First-principles data

- Ba1 Pb3 (R-3m): PET-OMAD-S (machine-learned potential) unit cell volume (hexagonal axes) 1176 Å³, number of atoms in the cell 36, volume per atom 32.66 Å³